DFT results

formula; space group; theory; spin magnetization [T]
AuCo3Sc4; P4/mmm; r2SCAN+SOC; 0.18
Hf3Co8In; P3m1; r2SCAN+SOC; 0.74
FeKRb2F6; Fm-3m; r2SCAN+SOC; 0.33
TiV2; P63/mmc; r2SCAN+SOC; 0.24
Mn4ZnS8; R-3m; r2SCAN+SOC; 0.21
FeCrB2; Pmc21; r2SCAN+SOC; 1.25
CoPdZn2; P4/mmm; r2SCAN+SOC; 0.34
Cu2MnSrBaAs2O2; I4mm; r2SCAN+SOC; 0.30